Simulation summary

Calculations on Ag2N2C2SO in Pm with LDA (remark: doubtful: it includes the strain energy of another functional's geometry) yield a mixing enthalpy with respect to P21/m AgNCO and P21/m AgNCS of 26.93 meV per atom.